First-principles data

K₃LiP₂O₇ [C222₁], (010) face, top layer Li, then half a plane of K and 2 O
functional: r²SCAN
surface energy: 0.49 J/m²